CaPtSbO6 (P-31c); r2SCAN; Ca 3d PDOS at E_F (states/eV/Ca atom): 0.038; Pt 5d PDOS at E_F (states/eV/Pt atom): 1.43; Sb 5s PDOS at E_F (states/eV/Sb atom): 0.016; Sb 5p PDOS at E_F (states/eV/Sb atom): 0.034; O 2p PDOS at E_F (states/eV/O atom): 0.46
AgHg2InSe4 (I-42m); r2SCAN+rVV10; Ag 4d PDOS at E_F (states/eV/Ag atom): 0.003; Hg 5d PDOS at E_F (states/eV/Hg atom): 0.001; In 5s PDOS at E_F (states/eV/In atom): 0.00; In 5p PDOS at E_F (states/eV/In atom): 0.00; Se 4p PDOS at E_F (states/eV/Se atom): 0.004
Ba6Au3IBr2 (C2/m); r2SCAN+rVV10; Ba 5d PDOS at E_F (states/eV/Ba atom): 0.31; Au 5d PDOS at E_F (states/eV/Au atom): 0.008; I 5p PDOS at E_F (states/eV/I atom): 0.020; Br 4p PDOS at E_F (states/eV/Br atom): 0.013
TiCo4Pt (F-43m); r2SCAN; Ti 3d PDOS at E_F (states/eV/Ti atom): 1.05; Co 3d PDOS at E_F (states/eV/Co atom): 1.10; Pt 5d PDOS at E_F (states/eV/Pt atom): 0.57
MnNi5Pt2 (Pbam); r2SCAN; Mn 3d PDOS at E_F (states/eV/Mn atom): 0.22; Ni 3d PDOS at E_F (states/eV/Ni atom): 0.89; Pt 5d PDOS at E_F (states/eV/Pt atom): 0.34
Hf3Rh5 (Pbam); r2SCAN; Hf 5d PDOS at E_F (states/eV/Hf atom): 0.28; Rh 4d PDOS at E_F (states/eV/Rh atom): 0.33
Ca2PaH8 (Immm); r2SCAN; Ca 3d PDOS at E_F (states/eV/Ca atom): 0.049; Pa 6d PDOS at E_F (states/eV/Pa atom): 0.19; Pa 5f PDOS at E_F (states/eV/Pa atom): 1.26; H 1s PDOS at E_F (states/eV/H atom): 0.002
FrCoAmSe3 (Cmcm); r2SCAN+rVV10; Co 3d PDOS at E_F (states/eV/Co atom): 0.58; Am 6d PDOS at E_F (states/eV/Am atom): 0.12; Am 5f PDOS at E_F (states/eV/Am atom): 1.34; Se 4p PDOS at E_F (states/eV/Se atom): 0.14